Compound & Symmetry & Method & Result \\
\hline
monoclinic KGaSe$_2$ & C2/c & HSE06 hybrid DFT & cell volume V (Z = 4) 500.0 Å³; volume per atom 31.25 Å³ \\
cubic Co$_7$In & Fm$\bar{3}$m & DFT (PBEsol) & conventional cell volume 367.3 Å³; number of formula units Z 4 \\
trigonal Ti$_6$Ga$_2$O & P$\bar{3}$m1 & HSE06 hybrid DFT & unit cell volume 131.2 Å³; number of atoms in the cell 9 \\
AlB2-type BaGa2 & P6/mmm & HSEsol+SOC & unit cell volume 84.36 Å³; number of formula units Z 1; volume per atom 28.12 Å³ \\
cubic Cd$_{12}$Zn$_3$GeS$_{16}$ & I$\bar{4}$3m & r2SCANh & unit cell volume 1553 Å³; number of formula units Z 2; volume per atom 24.27 Å³ \\
tetragonal Ba$_2$MnTaO$_6$ & P4/mmm & PET-OMat-S (machine-learned potential) & unit cell volume 140.6 Å³; number of atoms in the cell 10 \\
orthorhombic Au$_2$Ir$_3$Te$_9$ & Cmcm & r2SCAN meta-GGA & unit cell volume (56 atoms) 1435 Å³ \\
GeCSi6 & Cmm2 & PET-MAD-S 1.6 (machine-learned potential) & cell volume V (Z = 2) 300.5 Å³ \\